Simulation summary

orthorhombic Mg1 Ti2 (Cmcm, #63); r2SCAN meta-GGA; energy above hull 71 meV/atom; cohesive energy 3.62 eV/atom; states at Fermi level 0.44 per eV per atom; unenhanced Sommerfeld coefficient 3.12 mJ/(mol K²); density 3.53 g/cm³
orthorhombic Ga5 Pd2 Sc5 (Immm, #71); r2SCAN meta-GGA; energy above hull 38 meV/atom; cohesive energy 4.29 eV/atom; states at Fermi level 0.66 per eV per atom; unenhanced Sommerfeld coefficient 18.7 mJ/(mol K²); density 5.93 g/cm³
monoclinic Au6 In1 Ti2 (C2/m, #12); r2SCAN meta-GGA; energy above hull 55 meV/atom; cohesive energy 3.93 eV/atom; states at Fermi level 0.37 per eV per atom; unenhanced Sommerfeld coefficient 7.74 mJ/(mol K²); density 14.65 g/cm³; formation energy with spin-orbit coupling -0.361 eV/atom
tetragonal Ba2 Ga3 Mg1 Zn4 (P4̄m2, #115); r2SCAN meta-GGA; energy above hull 53 meV/atom; cohesive energy 2.35 eV/atom; states at Fermi level 0.44 per eV per atom; unenhanced Sommerfeld coefficient 10.3 mJ/(mol K²); density 5.64 g/cm³